DFT results

r2SCAN+rVV10 run on Sr2Pt4SnBi3 [P-4m2] finished: width of hyperbolic range = 0.00 eV, mean interband ε2 from 800 to 2500 nm = 30
r2SCAN+rVV10 run on Se2O3F2 [No. 2] finished: mean electron mass = 3.00 m_e
r2SCAN+U run on CaLaFeMoO6 [No. 4] finished: bulk modulus = 177 GPa
DFT-LDA run on ZnSiN2 [No. 166] finished: theoretical smallest direct gap = 2.725 eV